Calculated properties

ScZrRu2 (space group P4/mmm) | MACE-MPA-0 (machine-learned potential) | softest optical mode frequency at q = 0 (negative if unstable): 122.0 cm^-1
NbWSSe3 (space group P3m1) | GFN1-xTB (tight binding) | softest optical mode frequency at q = 0 (negative if unstable): 13.68 cm^-1
Ba2Sc2P2O (space group I4/mmm) | SevenNet-l3i5 (machine-learned potential) | softest optical mode frequency at q = 0 (negative if unstable): 51.59 cm^-1
PdAg5 (space group Cmmm) | PBEsol | softest optical mode frequency at q = 0 (negative if unstable): 104.5 cm^-1
Sc2PbTiO6 (space group R3), (0001) in-plane biaxial strain of +2.4% | PBEsol | softest optical mode frequency at q = 0 (negative if unstable): 71.24 cm^-1 | ⟨ε∞⟩: 6.212 | directionally averaged long-wavelength refractive index: 2.492 | signed birefringence (nε − nω): -0.116
Ba2GaSbO6 (space group Fm-3m) | HSE06 | softest optical mode frequency at q = 0 (negative if unstable): 131.4 cm^-1
MgCd3Zn2Se6 (space group P3m1), (11-20) in-plane biaxial strain of +2.4% | r2SCAN | softest optical mode frequency at q = 0 (negative if unstable): 23.52 cm^-1
Ba2BiCl (space group R-3m) | PET-OMAD-S (machine-learned potential) | softest optical mode frequency at q = 0 (negative if unstable): 66.81 cm^-1
SrLaLiSSe2 (space group Cmcm) | PBEsol | softest optical mode frequency at q = 0 (negative if unstable): 49.58 cm^-1 | ⟨ε∞⟩: 6.345 | directionally averaged long-wavelength refractive index: 2.519
Mn3Sn (space group Pm-3m) | SevenNet-0 (machine-learned potential) (remark: not the ground state) | softest optical mode frequency at q = 0 (negative if unstable): 130.9 cm^-1
YCuSe2 (space group R-3m) | MACE-MPA-0 (machine-learned potential) | softest optical mode frequency at q = 0 (negative if unstable): 62.19 cm^-1
SrCuNiZn2 (space group Cmcm) | HSE06 | softest optical mode frequency at q = 0 (negative if unstable): 47.89 cm^-1
CoPd5 (space group P-62m) | r2SCAN (remark: doubtful: the run may have ended in a false, metastable or unconverged electronic or spin state) | softest optical mode frequency at q = 0 (negative if unstable): -180.7 cm^-1
CsCl3 (space group R-3m) | MACE-MPA-0+D3(BJ) (machine-learned potential) | softest optical mode frequency at q = 0 (negative if unstable): 53.15 cm^-1
Ti2WNbC4 (space group P4mm) | PBEsol | softest optical mode frequency at q = 0 (negative if unstable): 131.6 cm^-1
MoNi (space group Pmma) | MACE-MPA-0 (machine-learned potential) | softest optical mode frequency at q = 0 (negative if unstable): 51.20 cm^-1
Ti2Ni3Al (space group P4/mmm), on the lattice of Ti2Ru3Al | HISS | softest optical mode frequency at q = 0 (negative if unstable): 82.88 cm^-1
Z-phase TaCrN (space group P4/nmm), +0.5% biaxial strain in the (100) plane | PBEsol | softest optical mode frequency at q = 0 (negative if unstable): 107.1 cm^-1
rhombohedral germanium monotelluride, +1% uniaxial deformation along [11-20] | PBEsol | softest optical mode frequency at q = 0 (negative if unstable): 69.92 cm^-1 | orientation-averaged phonon thermal conductivity at 300 K: 3.710 W/m-K | κph(300 K) perpendicular to the c axis: 4.019 W/m-K | phonon thermal conductivity along the c-axis at 300 K: 3.092 W/m-K | κl,avg (300 K, no isotope scattering): 3.790 W/m-K; vs measured: GeTe (R3m): thermal conductivity 3 W/(m K) (1e+21 carriers per cm³, 300 K, lattice part, pristine, p-type); unstrained GeTe (R3m): thermal conductivity 3 W/(m K) (300 K, lattice part)
2H-gallium(III) arsenide, (11-20) in-plane biaxial strain of +3% | PET-OMAD-S+D3(BJ) (machine-learned potential) | softest optical mode frequency at q = 0 (negative if unstable): 55.58 cm^-1
TiNbAu (space group P4/nmm), at 16 GPa | SevenNet-l3i5 (machine-learned potential) | softest optical mode frequency at q = 0 (negative if unstable): 80.36 cm^-1
ordered Cd0.5Zn0.5SnSb2 (space group I-4) | PBEsol | softest optical mode frequency at q = 0 (negative if unstable): 36.89 cm^-1
Au2MgSiS4 (space group Pmn21) | PET-MAD-S 1.6 (machine-learned potential) | softest optical mode frequency at q = 0 (negative if unstable): 33.48 cm^-1
Pt2Mo-type VNi2 (space group Immm), +1% uniaxial deformation along [001] | PET-OMAD-S (machine-learned potential) | softest optical mode frequency at q = 0 (negative if unstable): 189.2 cm^-1
NbRhSb (space group F-43m) | PBEsol | softest optical mode frequency at q = 0 (negative if unstable): 173.5 cm^-1 | directionally averaged linear coefficient of thermal expansion (CTE) at 300 K: 7.966 ×10⁻⁶ K⁻¹ | macroscopic Grüneisen parameter at 300 K: 1.932
TiReS2Te2 (space group P3m1) | r²SCAN+D3(BJ) | softest optical mode frequency at q = 0 (negative if unstable): 24.69 cm^-1
TiNi3Si2 (space group C2/m) | PET-OMat-S (machine-learned potential) | softest optical mode frequency at q = 0 (negative if unstable): 58.83 cm^-1
HfIr2Zn (space group P4/mmm) | PET-MAD-S 1.6 (machine-learned potential) | softest optical mode frequency at q = 0 (negative if unstable): 109.6 cm^-1
ordered Mg0.2Cd0.4Hg0.4Se (space group R3m) | r2SCAN | softest optical mode frequency at q = 0 (negative if unstable): 17.52 cm^-1
lanthanum orthoantimonate (space group Cmmm) | PET-OMAD-S (machine-learned potential) | softest optical mode frequency at q = 0 (negative if unstable): 57.13 cm^-1
ordered Mg0.5Zn0.5PbBr4 (space group C2/m), -4.5% uniaxial deformation along [010], cell otherwise fixed | HSE06+D3(BJ) | softest optical mode frequency at q = 0 (negative if unstable): 28.49 cm^-1
Sn4Ge7Si (space group P3m1), (0001) in-plane biaxial strain of -1% | PBEsol | softest optical mode frequency at q = 0 (negative if unstable): 25.48 cm^-1